Simulation summary

rutile MoO2 (P4_2/mnm) by MACE-MPA-0 (machine-learned potential) -> cell volume V (6 atoms) 73.19 Å³, volume per atom 12.20 Å³
SnTh3C (Cmcm) by DFT (r2SCAN) -> cell volume V (Z = 4) 525.2 Å³
W4Zn3MgS16 (C2) by DFT (PBEsol) -> cell volume V 1000 Å³, number of atoms in the cell 48
SnNiAu2 (Fm-3m) by MACE-MPA-0 (machine-learned potential) -> cell volume V (Z = 4) 277.1 Å³, volume per atom 17.32 Å³
ZrMg2SiO6 (R3) by MACE-MPA-0 (machine-learned potential) -> cell volume V (hexagonal axes, 30 atoms) 309.6 Å³
AlGa4InAs5N (P3) by PET-MAD-S 1.6 (machine-learned potential) -> cell volume V (12 atoms) 253.8 Å³
HfLi8O6 (R-3) by DFT (PBE) -> cell volume V (hexagonal axes) 413.8 Å³, number of formula units Z 3, volume per atom 9.197 Å³
Sn3In5Au2 (P1) by DFT (r2SCAN) -> cell volume V 249.1 Å³, number of formula units Z 1
ZnSiO3 (Ibam) by MACE-MPA-0 (machine-learned potential) -> cell volume V (Z = 4) 290.6 Å³, volume per atom 14.53 Å³
CoRu3WSi5 (P4mm) by DFT (PBEsol) -> cell volume V 122.8 Å³, number of formula units Z 1, volume per atom 12.28 Å³
ilmenite BiNaO3 (R-3) by r2SCAN+rVV10 -> cell volume V (hexagonal axes) 421.2 Å³, number of formula units Z 6, volume per atom 14.04 Å³
Ti2HfN3 (C2/m) by DFT (r2SCAN) -> cell volume V 247.2 Å³, number of formula units Z 4
Pt5NiAs (P4/mmm) by DFT (r2SCAN) -> cell volume V 108.6 Å³, number of atoms in the cell 7
SnAl2ZnAs4 (I-42m) by DFT (PBEsol) -> cell volume V 382.1 Å³, number of atoms in the cell 16, volume per atom 23.88 Å³
MnCo2Ni12 (C2/m) by DFT (PBEsol) -> cell volume V 314.2 Å³, number of formula units Z 2
Sn5C (P3m1) by PET-OMAD-S (machine-learned potential) -> cell volume V 166.4 Å³, number of formula units Z 1